DFT results

r2SCAN+U+rVV10 run on CsCaMnCl6 (space group No. 5) finished: unit cell volume = 584.6 Å³, number of atoms in the cell = 18, volume per atom = 32.48 Å³
r2SCAN+D3(BJ) run on Nb4Mo2Si3Ge (space group Amm2) finished: conventional cell volume = 306.3 Å³, number of formula units Z = 2
GGA-PBEsol run on Lu4SnSiS2 (space group I-4m2) finished: cell volume V = 350.3 Å³, number of formula units Z = 2, volume per atom = 21.89 Å³
SevenNet-l3i5 (machine-learned potential) run on CuAu-ordered copper gallium diselenide finished: volume of the conventional unit cell (4 atoms) = 90.29 Å³
GGA-PBEsol run on Ta5Ni (space group No. 65) finished: unit-cell volume = 197.8 Å³, number of formula units Z = 2, volume per atom = 16.48 Å³
PBE+U run on AgCrSi2O6 (space group No. 15) finished: unit cell volume (40 atoms) = 454.4 Å³
r²SCAN run on AgHfTeO6 (space group No. 15) finished: volume of the unit cell = 477.7 Å³, number of atoms in the cell = 36
SevenNet-l3i5 (machine-learned potential) run on SrLaCd2Si2 (space group Pmma) finished: unit cell volume = 308.8 Å³, number of atoms in the cell = 12, volume per atom = 25.73 Å³
MACE-MPA-0 (machine-learned potential) run on InScN2 (space group No. 156) finished: conventional cell volume = 242.7 Å³, number of formula units Z = 4
MACE-MPA-0+D3(BJ) (machine-learned potential) run on Sr3Si6N2O12 (space group No. 147) finished: cell volume (23 atoms) = 295.6 Å³, volume per atom = 12.85 Å³
r2SCAN+rVV10 run on Sn2TaO6 (space group No. 147) finished: unit-cell volume (18 atoms) = 232.2 Å³
GGA-PBEsol run on RuOs3Te4Se4 (space group C2/m) finished: cell volume V (24 atoms) = 492.8 Å³
HSE12s run on Sr2FeO3H (space group No. 71) finished: conventional cell volume (Z = 2) = 182.4 Å³
GGA-PBEsol run on lithium hexafluorohafnate (space group No. 162) finished: unit cell volume = 98.93 Å³, number of formula units Z = 1, volume per atom = 10.99 Å³
MACE-MPA-0 (machine-learned potential) run on BaPbSnBiO6 (space group No. 216) finished: volume of the conventional unit cell = 633.3 Å³, number of formula units Z = 4
r2SCAN+U run on CuCoInO4 (space group No. 2) finished: unit cell volume = 163.9 Å³, number of formula units Z = 2, volume per atom = 11.71 Å³
MACE-MPA-0 (machine-learned potential) run on BaLaFe4O7 (space group No. 82) finished: cell volume (Z = 2) = 396.4 Å³, volume per atom = 15.25 Å³
PBE0 run on K3GdF6 (space group P21/c) finished: volume of the conventional unit cell (20 atoms) = 389.0 Å³, volume per atom = 19.45 Å³
GGA-PBEsol run on Ru2Pd3Pt3 (space group C222) finished: unit-cell volume (16 atoms) = 229.4 Å³
r²SCAN run on Ti2NbIr (space group Ama2) finished: cell volume = 257.0 Å³, number of atoms in the cell = 16
GGA-PBEsol run on AuCuIn2Si4 (space group No. 156) finished: unit cell volume = 150.6 Å³, number of formula units Z = 1
GGA-PBE run on zirconium silicon sulfide (space group No. 129) finished: conventional cell volume (6 atoms) = 102.8 Å³
r²SCAN run on DyNi2Ge2 (space group No. 139) finished: unit cell volume (10 atoms) = 158.3 Å³
LDA run on La2GeI2 (space group R-3m) finished: conventional cell volume (hexagonal axes, Z = 3) = 532.3 Å³
GGA-PBEsol run on ZrZn3 (space group No. 194) finished: unit cell volume (8 atoms) = 125.4 Å³, volume per atom = 15.67 Å³
r2SCAN+rVV10 run on YNi3Zn2 (space group No. 191) finished: unit cell volume = 85.23 Å³, number of atoms in the cell = 6
r²SCAN run on NbCuZn (space group Cmcm) finished: cell volume V (Z = 4) = 173.3 Å³, volume per atom = 14.45 Å³
r²SCAN run on WCrP (space group No. 62) finished: conventional cell volume (12 atoms) = 153.4 Å³
PET-OMAD-S (machine-learned potential) run on In2Ga3P3Sb2 (space group No. 160) finished: conventional cell volume (hexagonal axes) = 761.8 Å³, number of formula units Z = 3
SG4 run on Ge2BiSbTe5 (space group No. 8) finished: volume of the unit cell (Z = 2) = 538.7 Å³
PET-OMAD-S (machine-learned potential) run on In2AlBN4 (space group No. 8) finished: unit-cell volume (Z = 2) = 183.5 Å³, volume per atom = 11.47 Å³
SCAN+rVV10 run on HfTa6Nb2 (space group P-3m1) finished: cell volume (Z = 1) = 160.7 Å³, volume per atom = 17.86 Å³